According to r²SCAN, tetragonal Mo2SrBaO8 (I-4m2, No. 119) has a d_NN(Mo–O) of 1.77 Å, a d_NN(Sr–O) of 2.61 Å and a d_NN(Ba–O) of 2.64 Å. At the r2SCAN+U level, Np2PuF11 (Ibam) shows a d_NN(Np–F) of 2.17 Å and a d_NN(Pu–F) of 2.38 Å. At the r2SCAN+rVV10 level, orthorhombic AmAuBaSe3 (Cmcm, No. 63) shows a d_NN(Au–Se) of 2.59 Å, a d_NN(Am–Se) of 2.90 Å and a d_NN(Ba–Se) of 3.24 Å. At the r²SCAN level, cubic SnZnCu4 (F-43m, No. 216) shows a nearest-neighbour Cu–Cu distance of 2.43 Å, a d_NN(Cu–Zn) of 2.86 Å and a d_NN(Cu–Sn) of 2.87 Å. According to r²SCAN, Sr2Ni2In (C2/c) has a nearest-neighbour Ni–Ni distance of 2.43 Å, a d_NN(Ni–In) of 2.71 Å and a d_NN(Sr–Ni) of 3.12 Å. According to r2SCAN+U, trigonal Co2CaBa3O8 (P-3m1, No. 164) has a d_NN(Co–O) of 1.74 Å, a d_NN(Ca–O) of 2.27 Å and a d_NN(Ba–O) of 2.46 Å. According to r²SCAN, Mn6Ge2B (P-62m) has a d_NN(Mn–B) of 2.20 Å and a d_NN(Mn–Ge) of 2.54 Å. According to r2SCAN+rVV10, orthorhombic Bi3Te (Pmm2, No. 25) has a nearest-neighbour Bi–Bi distance of 3.10 Å and a d_NN(Bi–Te) of 3.23 Å. According to r²SCAN, Sc2Ga3Al (P63/mmc) has a nearest-neighbour Ga–Ga distance of 2.55 Å, a d_NN(Ga–Al) of 2.67 Å and a d_NN(Sc–Ga) of 3.08 Å. At the r²SCAN level, triclinic AlAg3F8 (P1, No. 1) shows a d_NN(Al–F) of 1.77 Å and a d_NN(Ag–F) of 2.10 Å. According to r²SCAN, Pd3PtZn4 (Pmmm) has a d_NN(Pd–Zn) of 2.61 Å and a d_NN(Pt–Zn) of 2.63 Å. According to r²SCAN, orthorhombic AlPd2La (Pnma, No. 62) has a d_NN(Pd–Al) of 2.58 Å and a d_NN(La–Pd) of 3.05 Å. At the r2SCAN+U+rVV10 level, tetragonal VTlKCl4 (I4mm, No. 107) shows a d_NN(V–Cl) of 2.45 Å, a d_NN(Tl–Cl) of 3.08 Å and a d_NN(K–Cl) of 3.09 Å. At the r²SCAN level, trigonal LiNaSiF6 (P312, No. 149) shows a d_NN(Si–F) of 1.70 Å, a d_NN(Li–F) of 1.99 Å and a d_NN(Na–F) of 2.31 Å. At the r²SCAN level, tetragonal Ti5B2Se (I4/mcm, No. 140) shows a nearest-neighbour B–B distance of 1.89 Å, a d_NN(Ti–B) of 2.33 Å and a d_NN(Ti–Se) of 2.61 Å. According to r2SCAN+rVV10, orthorhombic NpLiRbS3 (Cmcm, No. 63) has a d_NN(Li–S) of 2.38 Å, a d_NN(Np–S) of 2.71 Å and a d_NN(Rb–S) of 3.34 Å. At the r²SCAN level, tetragonal ZnMnCr2 (P4mm, No. 99) shows a nearest-neighbour Cr–Cr distance of 2.63 Å, a d_NN(Cr–Mn) of 2.63 Å and a d_NN(Mn–Zn) of 2.64 Å. According to r2SCAN+rVV10, rhombohedral LaCaAsS (R3m, No. 160) has a d_NN(Ca–S) of 2.97 Å and a d_NN(La–As) of 2.97 Å. According to r²SCAN, cubic Al20V2Y (Fd-3m, No. 227) has a d_NN(V–Al) of 2.55 Å, a nearest-neighbour Al–Al distance of 2.68 Å and a d_NN(Y–Al) of 3.12 Å. At the r2SCAN+rVV10 level, monoclinic Ac2NSBr (C2/m, No. 12) shows a d_NN(Ac–N) of 2.46 Å, a d_NN(Ac–S) of 2.97 Å and a d_NN(Ac–Br) of 3.27 Å. According to r²SCAN, tetragonal In3AgSc12 (P4/mmm, No. 123) has a d_NN(Sc–Ag) of 3.13 Å, a nearest-neighbour Sc–Sc distance of 3.13 Å and a d_NN(Sc–In) of 3.19 Å. According to r2SCAN+U+rVV10, monoclinic CuBrCl (Cm, No. 8) has a d_NN(Cu–Cl) of 2.29 Å and a d_NN(Cu–Br) of 2.41 Å. At the r2SCAN+rVV10 level, orthorhombic Ga2BaTe2S2 (Cccm, No. 66) shows a d_NN(Ga–S) of 2.29 Å, a d_NN(Ga–Te) of 2.62 Å and a d_NN(Ba–S) of 3.43 Å. According to r2SCAN+rVV10, La2ZnSe (Cmcm) has a nearest-neighbour Zn–Zn distance of 2.79 Å and a d_NN(La–Se) of 3.02 Å. According to r²SCAN, Nb4MoIr5 (P4/mmm) has a d_NN(Mo–Ir) of 2.73 Å and a d_NN(Nb–Ir) of 2.79 Å. At the r²SCAN level, hexagonal Au6LaBa2 (P6/mmm, No. 191) shows a nearest-neighbour Au–Au distance of 2.76 Å, a d_NN(La–Au) of 3.40 Å and a d_NN(Ba–Au) of 3.43 Å. According to r²SCAN, trigonal CrTiGeC (P-3m1, No. 164) has a d_NN(Cr–C) of 2.03 Å, a d_NN(Ti–C) of 2.11 Å and a d_NN(Cr–Ge) of 2.69 Å. At the r²SCAN level, monoclinic In4K14O13 (P21/c, No. 14) shows a d_NN(In–O) of 2.03 Å and a d_NN(K–O) of 2.54 Å. According to r²SCAN, trigonal SrTiAs2O8 (P-3, No. 147) has a d_NN(As–O) of 1.65 Å, a d_NN(Ti–O) of 1.94 Å and a d_NN(Sr–O) of 2.83 Å. According to r²SCAN, Mg5Bi (Pmmn) has a nearest-neighbour Mg–Mg distance of 3.12 Å and a d_NN(Mg–Bi) of 3.23 Å. According to r²SCAN, monoclinic In3ScNa4Si8O24 (C2, No. 5) has a d_NN(Si–O) of 1.59 Å, a d_NN(Sc–O) of 2.01 Å, a d_NN(In–O) of 2.08 Å and a d_NN(Na–O) of 2.36 Å. According to r²SCAN, cubic MgScYLa (F-43m, No. 216) has a d_NN(La–Mg) of 3.38 Å, a d_NN(La–Sc) of 3.38 Å and a d_NN(Y–Sc) of 3.38 Å.